Computed values

We ran PET-OMat, harmonic, at constant volume, on a structure that the potential relaxed and DFT didn't on TbTiVN4 [Pna21] and found that its constant-volume heat capacity C_V at 298 K (MLIP, harmonic approximation) is 127.4 J/(mol K).
When YTi3N5 [Cmcm, No. 63] is calculated with PET-MAD, harmonic, at constant volume, on a structure that the potential relaxed and DFT didn't, the constant-volume heat capacity C_V at 298 K (MLIP, harmonic approximation) is 165.6 J/(mol K).
We ran PET-MAD, harmonic, at constant volume, on a structure that the potential relaxed and DFT didn't on BiSb2Se5 [Pnnm, No. 58] and found that its constant-volume heat capacity C_V at 298 K (MLIP, harmonic approximation) is 193.6 J/(mol K).
We ran PET-MAD, harmonic, at constant volume, on a structure that the potential relaxed and DFT didn't on Ti3NbGe2 [Pmm2, No. 25] and found that its constant-volume heat capacity C_V at 298 K (MLIP, harmonic approximation) is 137.4 J/(mol K).